Simulation summary

| Compound | Space group | Functional | Upper bound on the polarization switching barrier [meV per atom] | Upper bound on the polar well depth [meV per atom] | Upper bound on the ideal switching field [MV/cm] | E<sub>nonpolar</sub> − E<sub>polar</sub> [meV per atom] |
|---|---|---|---|---|---|---|
| B<sub>2</sub>O<sub>3</sub>-II | - | DFT-r2SCAN | 226 | 132 | 241 | 132 |
| orthorhombic Cu<sub>2</sub>ZnSiS<sub>4</sub> | Pmn2<sub>1</sub> | DFT-r2SCAN | 264 | 264 | 57.8 | 264 |